Fe₃CrTi₄ in #123; r²SCAN; unit cell volume 104.9 Å³; number of formula units Z 1
SnTiBa₂O₆ in #123; r²SCAN; unit cell volume (Z = 1) 134.7 Å³; volume per atom 13.47 Å³
ordered NbS₀.₅Se₁.₅ in #156; rev-vdW-DF2; unit cell volume 128.5 Å³; number of atoms in the cell 6
In₂LiAgTe₄ in #1; GGA-PBEsol; unit cell volume 521.2 Å³; number of atoms in the cell 16; volume per atom 32.57 Å³
Hg₃S₂Se in #119; DFT-LDA; unit cell volume (Z = 2) 310.9 Å³
Ga₂Cr₃ in #127; MACE-MPA-0 (machine-learned potential) (remark: not the ground state); unit cell volume 140.1 Å³; number of atoms in the cell 10; volume per atom 14.01 Å³
Al₃CuHf₂ in #194; r²SCAN; unit cell volume 196.9 Å³; number of atoms in the cell 12
Ga₂AgCuSe₄ in #39; PET-OMAD-S (machine-learned potential); unit cell volume (Z = 4) 737.1 Å³
SnAuZr in #194; PET-OMAD-S (machine-learned potential); unit cell volume 119.2 Å³; number of formula units Z 2
InSiS₃ in #148; r2SCAN+rVV10; unit cell volume (hexagonal axes, Z = 6) 651.9 Å³
Re₂SrO₈ in #147; r²SCAN; unit cell volume (33 atoms) 639.2 Å³
IrZr in #221; SCAN; unit cell volume (Z = 1) 35.28 Å³
CuPt in #221; GGA-PBEsol; unit cell volume (Z = 1) 26.36 Å³; volume per atom 13.18 Å³
AuAg₃Ta₄Zr₄ in #107; GGA-PBEsol; unit cell volume 447.1 Å³; number of formula units Z 2
ordered AlP₀.₆₂₅As₀.₃₇₅ in #6; MACE-MPA-0 (machine-learned potential); unit cell volume 345.5 Å³; number of atoms in the cell 16
SmMnSi in P4/nmm; GGA-PBEsol; unit cell volume 110.4 Å³; number of atoms in the cell 6; volume per atom 18.39 Å³
AgRuCa₂O₆ in #146; MACE-MPA-0 (machine-learned potential); unit cell volume (hexagonal axes, Z = 3) 435.5 Å³; volume per atom 14.52 Å³
Ti₈SrBa₇O₂₄ in #107; r2SCAN+U; unit cell volume 1026 Å³; number of atoms in the cell 80; volume per atom 12.83 Å³
BaS₃ in #113; PET-OMAD-S (machine-learned potential); unit cell volume 190.7 Å³; number of atoms in the cell 8
PtTa in #51; GGA-PBEsol; unit cell volume 63.76 Å³; number of formula units Z 2; volume per atom 15.94 Å³
Sn₂Rb₂O₅ in #123; GGA-PBE; unit cell volume (9 atoms) 151.4 Å³
OsThSe in #216; r²SCAN; unit cell volume 280.3 Å³; number of formula units Z 4
NiGdBC in #129; r²SCAN; unit cell volume 98.48 Å³; number of atoms in the cell 8
AuRb₂Cs₃SbAs in #160; MS0; unit cell volume (hexagonal axes) 997.0 Å³; number of formula units Z 3